Computed values

At the r2SCAN+U level, BiCrAsO6 in C2, monoclinic shows a paramagnetic Curie temperature θp of 5.9 K.
At the r2SCAN+U level, Co(SO4)2 in P1, triclinic shows a paramagnetic Curie temperature θp of -122 K.
At the DFT-r2SCAN level, Zr3Co2 in C2/m, monoclinic shows a paramagnetic Curie temperature θp of 131 K.
According to DFT-r2SCAN, KNaRhF6 in P312 has a paramagnetic Curie temperature θp of -1.6 K.
At the r2SCAN+U level, Co3V(PO4)4 in Pm, monoclinic shows a paramagnetic Curie temperature θp of -162 K, a bandwidth of the spin-wave dispersion of 27 meV, a spin wave stiffness D of 185 meV Å² and an exchange stiffness of 0.55 pJ/m.
At the r2SCAN+U level, La2CoF8 in C2/m, monoclinic shows a paramagnetic Curie temperature θp of -0.96 K.
According to r2SCAN+rVV10, Fe(SCN)2 in C2/m, monoclinic has a paramagnetic Curie temperature θp of -60 K.
According to DFT-r2SCAN, Zr2Co2Sn in Cmmm, orthorhombic (remark: With all its spins parallel, the crystal lies 22 meV per spin above this order in r2SCAN, which is far more than in the model. So its spins don't follow the model, and none of these values can be relied on) has a paramagnetic Curie temperature θp of 423 K.
According to r2SCAN+rVV10, Na2MnHf2Se6 in C2/m, monoclinic has a paramagnetic Curie temperature θp of -22 K.